CrNi2Ir [P4/mmm] / r2SCAN / states at Fermi level with spin-orbit coupling: 0.99 per eV per atom / cohesive energy with spin-orbit coupling: 4.83 eV/atom
La2AuGe [Fm-3m] / r2SCAN / lattice constant a: 7.548 Å / density: 8.455 g/cm³ / mean distance to the nearest neighbour: 3.268 Å / shortest distance between two atoms: 3.268 Å
MoP(10-10)/ScAlN2(010) [wurtzite (10-10)], fit 2 / r2SCAN+rVV10 / shortest distance across: 1.80 Å / interface dipole: 4.01 eV
CH7ClCuN2O6 [Pnma] / r2SCAN+rVV10 / nearest neighbours (N–H): 1.02 Å / nearest neighbours (C–H): 1.10 Å / nearest neighbours (C–O): 1.26 Å / nearest neighbours (O–Cl): 1.44 Å / nearest neighbours (Cu–N): 1.97 Å
B2 TiRu [Pm-3m], Ag substituting for Ti, 1 in 16 / r2SCAN / lattice constant a: 3.070 Å / mean distance from the doped site to its 8 nearest neighbours: 2.748 Å / change in volume per atom: 0.267 %
YScO3 [Ibca] / r2SCAN / mean linear thermal expansion (1000 K): 9.4 ppm/K / mean linear thermal expansion (1300 K): 9.5 ppm/K
KSi2N3 [Cmc21] / r2SCAN / field gradient Vzz (K): -1.57 ×10²¹ V/m² / field gradient's asymmetry (K): 0.72 / quadrupole coupling size (K): 2.29 MHz / highest NQR line (K): 1.24 MHz / field gradient Vzz (Si): -3.44 ×10²¹ V/m² / field gradient's asymmetry (Si): 0.13
HfNiRu2B [P4/mmm] / r2SCAN / wavelength (dip in reflectance): 430 nm / reflectance (dip in reflectance): 48 %
BaCeN2 [P63/mmc] / r2SCAN / distance to the next valence band: 0.42 eV
K3Rh2O6 [R-3] / r2SCAN / magnetic moment: 0.3 μB per atom
MgHgTe2 [Pmn21] / r2SCAN+SOC / valence spin splitting: 0.00 meV / valence spin splitting coefficient α: 0.24 eV Å / conduction spin splitting: 0.00 meV / conduction spin splitting coefficient α: 0.35 eV Å
HgZn2Se3 [Imm2], temperature: 300, bands: hse06, carriers: holes, doping: 19 / phonons at Γ and the response to a field (r2SCAN) / static permittivity, as AMSET was given it: 13.4 / polar phonon's effective energy: 18 meV
LaZnPO [P4/nmm] / r2SCAN+rVV10 / bulk modulus: 83 GPa
MgCrO4 [Cmcm], vacant Mg site / r2SCAN with HSE06 band edges (remark: further charges may be stable) / emission width at 300 K (electron capture at charge -1): 0.52 eV
Cu5FeO8 [F-43m] / HSE06 / calculated band gap: 0.7 eV
CaRu2P2 [I4/mmm] / r2SCAN+SOC (remark: The undoped crystal's own electrons and holes change the coefficient by 10 μV/K or more up to 10²¹ per cm³ at 300 K, up to 10²¹ at 600 K and up to 10²¹ at 900 K, and the second set's often at heavier doping and lower temperature too. Those values, of which some even have their sign reversed, hang on the overlap, and on giving electrons and holes the same relaxation time. r2SCAN can close a real gap. HSE06 gives these bands no gap) / undoped Seebeck coefficient (a, 300 K): -1 μV/K / undoped Seebeck coefficient (a, 600 K): -2 μV/K / undoped Seebeck coefficient (a, 900 K): -2 μV/K / undoped Seebeck coefficient (c, 300 K): 0 μV/K / undoped Seebeck coefficient (c, 600 K): -1 μV/K / undoped Seebeck coefficient (c, 900 K): -2 μV/K
Sr2PaS4 [Pbam] / r2SCAN+rVV10 / electron effective mass: 5.70 electron masses
CeSe2I2 [C2/m] / r2SCAN+rVV10 / energy above hull: 39 meV/atom / cohesive energy: 3.77 eV/atom / density: 5.05 g/cm³ / formation energy with spin-orbit coupling: -1.234 eV/atom
Pb2TiNbO6 [P4/mmm] / r2SCAN+rVV10 / formation energy: -2.4 eV per atom
La2Se2S [Cmc21] / r2SCAN+rVV10 and r2SCAN (remark: signs depend on the cell's orientation) / piezoelectric strain coefficient (d15): -3.0 pC/N / piezoelectric strain coefficient (d24): -2.3 pC/N / piezoelectric strain coefficient (d31): -8.5 pC/N / piezoelectric strain coefficient (d32): -1.6 pC/N / piezoelectric strain coefficient (d33): 11.7 pC/N
Nb5Ru6Sb [Immm] / r2SCAN / plasma frequency: 2.96 eV / rms Fermi velocity: 2.89 ×10⁵ m/s / resistivity times mean free path: 17.2 ×10⁻¹⁶ Ω m² / lowest plasma frequency: 1.98 eV / highest plasma frequency: 3.50 eV / resistivity times mean free path along best axis: 11.9 ×10⁻¹⁶ Ω m²
Fr2RbAgF6 [Fm-3m] / r2SCAN / formation energy: -2.3 eV per atom
Mn2Ga5 [P4/mbm] / r2SCAN / formation energy: -0.1 eV per atom
LaSc5In4 [P4/mmm] / r2SCAN / reflectance (450 nm): 56 % / reflectance (550 nm): 56 % / reflectance (633 nm): 56 % / reflectance (650 nm): 56 %